DFT results

fluorite-type Ga₂Au (external pressure of 5 GPa) was studied in PBE, where its DOS within ~0.2 eV of EF equals 0.279 states/eV per atom and its average Fermi velocity equals 11.51 10⁵ m/s. ordered PbGe₀.₅Sn₀.₅ [P3m1] was studied in PBE, where its DOS within ~0.2 eV of EF equals 0.236 states/eV per atom. hcp Cd [P6₃/mmc] (external pressure of 1 GPa) was studied in r2SCAN, where its DOS within ~0.2 eV of EF equals 0.201 states/eV per atom and its average Fermi velocity equals 15.11 10⁵ m/s. Within PBEsol, Al₃Pt₂ [P-3m1] (+1% uniaxial deformation along [0001]) is found to have a DOS within ~0.2 eV of EF of 0.171 states/eV per atom, a Drude plasma energy ħω_p averaged over directions of 5.402 eV, an intraband plasma frequency ωp (E ∥ ab) of 5.870 eV, an intraband plasma energy for polarisation parallel to the c axis of 4.315 eV, a ⟨ρλ⟩ (orientational average) of 17.35 10⁻¹⁶ Ω m² and an in-plane ρλ product of 14.67 10⁻¹⁶ Ω m². Within PBE, L10 HgPd is found to have a DOS within ~0.2 eV of EF of 0.249 states/eV per atom and an average Fermi velocity of 9.958 10⁵ m/s. YB₂ [P6/mmm] (in the unit cell of ScB₂) was studied in r2SCAN, where its DOS within ~0.2 eV of EF equals 0.327 states/eV per atom, its average Fermi velocity equals 5.727 10⁵ m/s, its Drude plasma energy ħω_p averaged over directions equals 5.647 eV, its intraband plasma frequency ωp (E ∥ ab) equals 5.923 eV, its intraband plasma energy for polarisation parallel to the c axis equals 5.053 eV and its ⟨ρλ⟩ (orientational average) equals 9.971 10⁻¹⁶ Ω m². YPd2In [Fm-3m] (on the lattice of YAu2In) was studied in LDA, where its DOS within ~0.2 eV of EF equals 0.520 states/eV per atom and its average Fermi velocity equals 6.671 10⁵ m/s. Within PBEsol, HfNbC [R3m] is found to have a DOS within ~0.2 eV of EF of 0.646 states/eV per atom, an average Fermi velocity of 3.890 10⁵ m/s, a shear modulus (VRH average) of 50.82 GPa, a Young's modulus (Voigt–Reuss–Hill average) of 139.6 GPa, an elastic stiffness c11 of 331.5 GPa and an elastic stiffness c12 of 118.2 GPa. Within WC, AlCu₂Li [Fm-3m] is found to have a DOS within ~0.2 eV of EF of 0.275 states/eV per atom and an average Fermi velocity of 11.01 10⁵ m/s. TaTiMo [P3m1] (on the lattice of TaWMo) was studied in PBEsol, where its DOS within ~0.2 eV of EF equals 1.143 states/eV per atom, its Drude plasma energy ħω_p averaged over directions equals 5.267 eV, its intraband plasma frequency ωp (E ∥ ab) equals 4.938 eV, its intraband plasma energy for polarisation parallel to the c axis equals 5.870 eV, its ⟨ρλ⟩ (orientational average) equals 7.445 10⁻¹⁶ Ω m² and its in-plane ρλ product equals 8.046 10⁻¹⁶ Ω m². Within PBE, Al₆Cu [R-3] is found to have a DOS within ~0.2 eV of EF of 0.371 states/eV per atom. Within LDA, PdAuInSb [P3m1] (in the unit cell of InAuCuSb) is found to have a DOS within ~0.2 eV of EF of 0.411 states/eV per atom and an average Fermi velocity of 7.687 10⁵ m/s.